Simulation summary

compound & symmetry & method & result \\
\hline
SnAu₄Ag₂ & Cmmm & r2SCAN & mean Bader charge (Ag) 0.23 e; mean Bader charge (Au) -0.33 e; mean Bader charge (Sn) 0.86 e \\
L12 Ru₃Nb & - & r2SCAN & mean Bader charge (Nb) 1.35 e; mean Bader charge (Ru) -0.45 e \\